crystal; symmetry; system; theory; remark; result
Ta2CoNiB2; #26; partner: Cu(111); r2SCAN; -; "r²SCAN adhesion energy per unit area on copper (111) 3.53 J m⁻²; Wad/W_coh with Cu(111) (r2SCAN) 1.13"
Se in place of Ge or Si at the interface of PtSi(110) on Si0.5Ge0.5(111); -; 1.25×10¹⁴ per cm²; HSE06; "the Fermi level reaches a band edge; an idealized interface; the same calculation in r2SCAN failed its lab check"; "ΦBn 0.76 eV; hole Schottky barrier height 0.16 eV"
1T-SiTe2; P-3m1; -1% uniaxial strain along [11-20]; r2SCAN+D3(BJ); -; lowest optical phonon frequency at Γ (imaginary shown as negative) 82.24 cm^-1
thallium bismuth telluride; #166; -; vdW-DF-cx; -; ΔEf -0.3 eV atom⁻¹
Ba5Ti2N6; #2; temperature: 300 K; r2SCAN; -; "Λ_median of heat-carrying phonons 19 nm; κ-weighted median phonon speed 2.1 km s⁻¹; median lifetime of the phonons responsible for heat conduction 8.4 ps"
gallium(III) chloride; -; freestanding sheet; G0W0+BSE; -; "Eb (lowest direct exciton) 2.383 eV; excitation energy of the lowest-lying bright excitonic state 5.413 eV"
tetragonal Ba2YCu3O6; P4/mmm; -; PBEsol+U; -; "wavenumber of the most intense infrared band 592 cm^-1; band strength A of the most intense IR absorption 1988 km/mol; total IR intensity 7245 km/mol; highest LO frequency of the IR-active modes 648 cm^-1"
Cu2SiS2Te; Imm2; -; MACE-MPA-0 (machine-learned potential); -; volume 21 Å³ per atom
C28H16S2; #14; -; HISS; -; calculated lowest direct band-gap energy E_dir 3.081 eV
BaLa2O4; Fd-3m; -; HSE06; -; lowest optical phonon frequency at Γ (imaginary shown as negative) 70.51 cm^-1
SrSe3; #113; -; r2SCAN+rVV10 and r2SCAN; -; "wavenumber of the most intense infrared band 87 cm^-1; band strength A of the most intense IR absorption 159 km/mol; total IR intensity 567 km/mol; highest LO frequency of the IR-active modes 252 cm^-1"
Cu3PS4; I-42m; -; r2SCAN; -; "mean Bader basin volume V_Bader of Cu 13.3 Å3; mean Bader basin volume V_Bader of P 11.7 Å3; mean Bader basin volume V_Bader of S 21.4 Å3"
Ba4Pd2Pt; I-42d; -; r2SCAN; -; "Vzz(Ba) -3.58 ×10²¹ V/m²; EFG asymmetry parameter η at the Ba site 0.06; absolute value of eQV_zz/h at the barium nucleus 20.4 MHz; highest NQR transition frequency for Ba 10.2 MHz; Vzz(Pd) -4.48 ×10²¹ V/m²; EFG asymmetry parameter η at the Pd site 0.05"
Pb2GeSn; #25; pressurized to 3 GPa; r2SCAN; without LO-TO splitting; maximum zone-center phonon frequency (no LO-TO splitting) 214 cm^-1
Ca2FeCrO5; #62; -; r2SCAN; -; "antiferromagnetic-to-paramagnetic transition temperature 339 K; mean-field estimate of the ordering temperature 651 K; paramagnetic Curie temperature θp -659 K; total magnon bandwidth W_mag 86 meV; maximum spin-wave velocity 30 km s⁻¹; slowest spin-wave velocity vsw 20 km s⁻¹"
TiSn7O16; #71; -; HSE06; -; calculated band gap 3.4 eV
La6Sb2AsSe3; #12; -; r2SCAN+rVV10; -; "R at λ = 450 nm 29 %; R at λ = 550 nm 29 %; R at λ = 633 nm 25 %; R at λ = 650 nm 24 %"
HfO2; Pca21; Ti on Hf's site next to Y on Hf's site; r2SCAN; the host may rearrange around Ti_Hf–Y_Hf(+1); (+/0) donor level above the valence band -0.05 eV
Tl3CeY2Te6; #12; -; r2SCAN+rVV10; -; "Y 4d orbital occupancy per atom 1.8; Te 5s orbital occupancy per atom 1.7; occupied Te 5s band centre relative to the VBM -11.01 eV; Te 5p orbital occupancy per atom 4.5; occupied Te 5p band centre relative to the VBM -2.50 eV"
C11H13N5; P-1; -; r2SCAN+rVV10; -; electron band mass 14.00 m0
CaPd2Ga2(110) surface; #70; -; r2SCAN; -; work function 3.6 eV
NaLuGe; #194; -; r2SCAN; -; volume 22 Å³ per atom
Ni–Al–Si–B amorphous alloy (50 at.% Ni, 29 at.% Al, 9 at.% Si and 12 at.% B); -; -; r2SCAN; "a learned potential made the glass; some cells are partly ordered"; material density 6.03 g/cc
SrNd2Al2O7; #139; -; r2SCAN; -; "D_calc 6.42 g/cc; energy relative to competing phases -9 meV/atom"
MgHg3S4; #215; Mg-site Mn (Mn_Mg); r2SCAN+rVV10 with HSE06 band edges; -; emission bandwidth at room temperature for electron capture by a center of charge +1 0.33 eV
Ca6GaN5; #193; Ca-site La (La_Ca); r2SCAN with HSE06 band edges; -; "(+/0) donor level above the valence band 1.60 eV; (+/0) donor level below the conduction band 0.03 eV"
gold(III) phosphate; #15; hole transport; HSE06 with spin–orbit coupling; -; "peak τ-scaled power factor σS²/τ at room temperature 26 ×10¹⁰ W/(m K² s); peak τ-scaled power factor σS²/τ at 600 K 29 ×10¹⁰ W/(m K² s); peak τ-scaled power factor σS²/τ at 900 K 28 ×10¹⁰ W/(m K² s)"
zirconium molybdate; #12; -; r2SCAN+rVV10; -; "nearest-neighbour bond length d(Mo–O) 1.72 angstrom; nearest-neighbour bond length d(Zr–O) 2.07 angstrom"
MgZnTe2; #31; -; r2SCAN+rVV10; -; volume 31 Å³ per atom
Mg30CdZnO32; #123; -; r2SCAN; -; "energy above the convex hull 17 meV/atom; cohesive energy Ec 5.12 eV atom⁻¹; D_calc 3.89 g/cc"
Y6C3Se2S; #12; pressurized to 4.5 GPa; r2SCAN; -; volume 19 Å³ per atom
Ba3SrBiO6; R-3; -; r2SCAN shifted to the HSE06 gap; -; "calculated E_onset − Eg 0.33 eV; photon energy hν at the 10 per micron onset of direct absorption 3.60 eV; direct optical absorption coefficient α at λ = 589 nm 0.00 per μm; maximum theoretical PV efficiency for a 0.5-micrometer-thick absorber (direct absorption only) 6.4 %"